* cubic perovskite AgNbO₃: PET-OMat-S (machine-learned potential) unit cell volume (Z = 1) 65.09 Å³
* MoTaS₂Te₂ (P6̄m2, hexagonal): rev-vdW-DF2 volume of the unit cell 131.7 Å³, number of formula units Z 1
* SiO2 (P21/c): r2SCAN unit cell volume 341.6 Å³, number of atoms in the cell 24
* BaAg₂InSe₄ (I4̄2m, tetragonal): LDA cell volume V (Z = 2) 406.8 Å³, volume per atom 25.43 Å³
* GaAl₂Bi₃ (P3m1, trigonal): PBEsol cell volume (Z = 1) 191.5 Å³
* Ba₂AsPS₆ (R3, rhombohedral): r²SCAN+D3(BJ) unit cell volume (hexagonal axes, Z = 3) 781.3 Å³
* W₂S₃Se (P3m1, trigonal): LDA cell volume V 106.0 Å³, number of formula units Z 1
* K₂Cu₃(SeO₃)₄ (P1̄, triclinic): r²SCAN+U cell volume V 605.2 Å³, number of formula units Z 2
* Cs3Nb2AsSe11 (Cc): PBE cell volume V 2343 Å³, number of formula units Z 4
* ZrCuSiAs (P4/nmm): r²SCAN+rVV10 unit-cell volume 128.2 Å³, number of formula units Z 2
* HfZrGeO₆ (P3m1, trigonal): PBE volume of the unit cell 94.77 Å³, number of formula units Z 1, volume per atom 10.53 Å³
* LaNi₂As₂ (P4/nmm, tetragonal): PBEsol volume of the unit cell 166.4 Å³, number of atoms in the cell 10, volume per atom 16.64 Å³
* AlP (P6̄m2, hexagonal): GFN1-xTB (tight binding) unit-cell volume 36.44 Å³, number of atoms in the cell 2
* Ga₂AsCl (P6̄m2, hexagonal): rev-vdW-DF2 volume of the unit cell (Z = 2) 202.0 Å³
* beta-PbO2 (P42/mnm): r²SCAN+D3 conventional cell volume 83.88 Å³, number of atoms in the cell 6
* CaNiBr₆ (R3̄, rhombohedral): PBEsol volume of the conventional unit cell (hexagonal axes) 629.1 Å³, number of formula units Z 3
* Mg(ClO₄)₂·2H₂O (C2/m, monoclinic): r²SCAN+rVV10 unit-cell volume (Z = 2) 356.7 Å³
* ZrO₂ (Pca2₁, orthorhombic): rigid-ion Morse (force field) volume of the conventional unit cell (Z = 4) 137.0 Å³, volume per atom 11.41 Å³
* Y2Si3N4O3 (P-421m): PBE cell volume V 288.3 Å³, number of formula units Z 2
* Be₂Cd₃SSe₄ (Imm2, orthorhombic): r2SCAN conventional cell volume (20 atoms) 459.7 Å³
* Ta₅Nb (Cmmm, orthorhombic): PBEsol volume of the conventional unit cell 211.6 Å³, number of atoms in the cell 12
* Rh2CoCuAl4 (R-3m): r2SCAN cell volume (hexagonal axes) 306.2 Å³, number of atoms in the cell 24, volume per atom 12.76 Å³
* SrPtZnAl₂ (I4mm, tetragonal): HSEsol+SOC cell volume V (Z = 2) 200.4 Å³, volume per atom 20.04 Å³
* Sn₃S₄Te₂ (P3m1, trigonal): SCAN+rVV10 volume of the unit cell 229.4 Å³, number of formula units Z 1